DFT results

wolframite-type MoMgO4 (P2/c), interstitial Ag (Ag(i)) by the study of a defect (r²SCAN, against HSE06's band edges) -> mid-gap defect formation energy in the most favourable chemical-potential limit 3.18 eV, energy to form the interstitial from its elemental reservoir at a mid-gap Fermi level 3.18 eV
monoclinic Cu2GeS3 (Cc), interstitial F (F(i)) by the study of a defect (r²SCAN, against HSE06's band edges) -> mid-gap defect formation energy in the most favourable chemical-potential limit 1.44 eV, energy to form the interstitial from its elemental reservoir at a mid-gap Fermi level -1.84 eV